DFT results

Zn5SSe4 (I-4m2) / Stillinger-Weber (force field) / V/N 22.2 Å3/atom
ordered MgSe0.5S0.5 (P4/mmm), 1/1 superlattice / PET-OMat-S (machine-learned potential) / V/N 19.4 Å3/atom
CrVF6 (R-3) / r2SCAN+U / V/N 12.0 Å3/atom
BaZn2Ni (R-3m) / MACE-MPA-0 (machine-learned potential) / V/N 23.8 Å3/atom
Na3Cu(NO3)4 (R-3) / r2SCAN+U+rVV10 / V/N 11.3 Å3/atom
YPd2Al (P63/mmc), at p = 3 GPa / DFT-HSE06 / V/N 18.3 Å3/atom
ZnGaAlS3O (P1) / DFT-PBEsol / V/N 18.4 Å3/atom
ordered Ta1.5Nb2.5Pt (Amm2) / DFT-r2SCAN / V/N 17.4 Å3/atom